Calculated properties

CaPdGaGe2 (space group I-4m2, no. 119) | r²SCAN | CIE L* 77 | colour parameter a* 0.00 | CIE b* 0.00 | chroma C* 0.00
CaLaY2 (space group R3m, no. 160) | r²SCAN | CIE L* 81 | colour parameter a* -1 | CIE b* -2 | chroma C* 2
Ti6MnFe5 (space group Cmmm) | r²SCAN | CIE L* 82 | colour parameter a* 0.00 | CIE b* -1 | chroma C* 1
Mg5Sb4 (space group Cmce) | r²SCAN | CIE L* 75 | colour parameter a* 1 | CIE b* -3 | chroma C* 3